In(NO₃)₃ [Cc] by r²SCAN (remark: signs depend on the cell's orientation) => SHG tensor component d33 -2.85 pm/V, SHG tensor component d12 -0.92 pm/V, SHG tensor component d11 0.71 pm/V, SHG tensor component d13 -0.44 pm/V, SHG tensor component d31 0.43 pm/V, SHG tensor component d32 -0.40 pm/V
quadruple perovskite NdCu₃Fe₄O₁₂ by r2SCAN+U => phonon free energy at 50 K 67 meV per atom, phonon free energy at 100 K 66 meV per atom, phonon free energy at 200 K 59 meV per atom, phonon free energy at 298 K 45 meV per atom, phonon free energy at 600 K -36 meV per atom, phonon free energy at 1000 K -198 meV per atom
Fe₄Al₃Si [P4/mmm] by r²SCAN => Fe–Si nearest-neighbor distance 2.35 Å, Fe–Al nearest-neighbor distance 2.43 Å
ZrCu₅Al₇ [Imm2] by r²SCAN => intensity reflection coefficient at 450 nm 60 %, intensity reflection coefficient at 550 nm 59 %, intensity reflection coefficient at 633 nm 57 %, intensity reflection coefficient at 650 nm 57 %
Ta₂Nb₅Ru [Pbam] by r²SCAN => Ta 5d contribution to N(E_F) in states per eV per Ta atom 0.75, Nb 4d contribution to N(E_F) in states per eV per Nb atom 0.81, Ru 4d contribution to N(E_F) in states per eV per Ru atom 0.36
Li₇W₅O₁₆ [P1] by r2SCAN+U => bulk modulus B_0 92 GPa
Ruddlesden–Popper Sr₄Cr₃O₁₀ by r2SCAN+U => convex hull distance ΔE_hull 20 meV per atom, crystallographic density D_x 5.46 g cm⁻³
Ti6IrCu [I4/mmm] by r²SCAN => crystallographic density D_x 7.10 g cm⁻³, formation energy ΔE_cp relative to the most competing phases 74 meV per atom, cohesive energy per atom 5.17 eV atom⁻¹, electronic DOS g(E_F) 0.86 per eV per atom
Ni₁₁Pt₂₀Cu₄Au₄Zn₃ [C2/m] by r²SCAN (remark: the magnetic order is undecided) => maximum local moment m_max 1.13 μB, net magnetization 0.32 T, magnitude of the spin polarization at the Fermi level 45 %, energy of the lowest non-ferromagnetic order relative to the ferromagnetic state 0.0 meV per magnetic atom
BaMg2AuGa [I4mm] by r²SCAN (remark: metallic, and in good metals electrons carry most of the heat) => bulk-to-shear modulus ratio 3.16, compressional wave velocity 3.32 km s⁻¹, transverse sound velocity 1.57 km s⁻¹, mean acoustic wave velocity 1.76 km s⁻¹, θ_D 178 K, lower limit of lattice thermal conductivity 0.41 W m⁻¹ K⁻¹
Al₄Pt₂GaGe [P6̄m2] by r²SCAN => electronic DOS in a window of about ±0.2 eV centered on the Fermi energy 0.235 states/eV per atom
Y₁₀Sn₃Sb₃ [P6̄2m] by r²SCAN => N(E_F) with SOC 0.64 per eV per atom